First-principles data

r2SCAN+rVV10 predicts that GaC4N2H4Cl3 (space group C2/c) has an electron density of states mass of 6.6 m_e, an effective density of conduction states at 300 K of 4.2e+20 per cm³, a distance to the next conduction band of 0.02 eV, a hole mass of 3.4 m_e, a hole density of states mass of 7.1 m_e and an effective density of valence states at 300 K of 4.8e+20 per cm³.
r2SCAN+rVV10 predicts that monoclinic Rb2SiTeSeS (space group C2/m, monoclinic) has an electron density of states mass of 1.2 m_e, an effective density of conduction states at 300 K of 3.2e+19 per cm³, a distance to the next conduction band of 0.58 eV, a hole mass of 1.9 m_e, a hole density of states mass of 3.0 m_e and an effective density of valence states at 300 K of 1.3e+20 per cm³.
r2SCAN+rVV10 predicts that CaCl2·H2O (space group Pnma) has an electron density of states mass of 0.94 m_e, an effective density of conduction states at 300 K of 2.3e+19 per cm³, a distance to the next conduction band of 0.20 eV, a hole mass of 2.1 m_e, a hole density of states mass of 2.7 m_e and an effective density of valence states at 300 K of 1.1e+20 per cm³.
r2SCAN gives Hg2SnSiP4 (space group I-4) an electron density of states mass of 0.074 m_e, an effective density of conduction states at 300 K of 5.1e+17 per cm³, a distance to the next conduction band of 0.91 eV, a hole mass of 0.49 m_e, a hole density of states mass of 0.89 m_e and an effective density of valence states at 300 K of 2.1e+19 per cm³.